Computed values

crystal & space group & method & remark & result \\
\hline
LiSnNO & Pca21 & MACE-MPA-0 (machine-learned potential) & - & unit cell volume 216.0 Å³; number of atoms in the cell 16 \\
Lu$_3$SbSe$_2$ & No. 164 & r2SCAN+rVV10 & - & unit cell volume (Z = 1) 141.8 Å³ \\
Ag$_2$O$_6$PTa & No. 2 & PBEsol & - & cell volume V (Z = 2) 271.3 Å³ \\
NiS$_4$ & No. 2 & r2SCAN+rVV10 & - & volume of the conventional unit cell (Z = 2) 195.5 Å³ \\
Cu$_2$MoRh & No. 123 & HISS & doubtful: it relaxed to a cell whose proportions differ from the given one's by over 8% & unit cell volume (4 atoms) 53.86 Å³ \\
Cu$_2$NiO$_4$Zr & No. 10 & revPBE0 & - & cell volume 101.6 Å³; number of formula units Z 1 \\
CGeSi$_2$ & No. 26 & GFN1-xTB (tight binding) & - & unit cell volume 130.0 Å³; number of atoms in the cell 8; volume per atom 16.25 Å³ \\
IrPt$_2$Sb$_2$Y$_5$ & No. 63 & r2SCAN+rVV10 & - & cell volume 990.0 Å³; number of formula units Z 4 \\
Co2SiO4 & Pnma & BLYP & - & volume of the conventional unit cell (Z = 4) 310.2 Å³ \\
BaLu$_4$O$_8$Pb & No. 38 & r2SCAN & - & unit cell volume (Z = 2) 412.7 Å³ \\
As$_2$Mg$_4$P$_2$Pb & No. 123 & r2SCAN & - & unit cell volume (9 atoms) 220.8 Å³ \\
WMo5 & P2/m & PBEsol & - & volume of the unit cell (6 atoms) 92.38 Å³ \\
iron phosphorus trisulfide & No. 12 & r2SCAN+rVV10 & - & conventional cell volume (Z = 4) 387.2 Å³ \\
CoIr2Si6 & I4/mmm & PET-OMat-S (machine-learned potential) & - & conventional cell volume 264.6 Å³; number of formula units Z 2 \\
Se$_4$SnW & No. 187 & LDA & - & cell volume (6 atoms) 133.6 Å³ \\
strontium hydride & No. 225 & PBEsol & - & unit cell volume 194.5 Å³; number of formula units Z 4; volume per atom 16.21 Å³ \\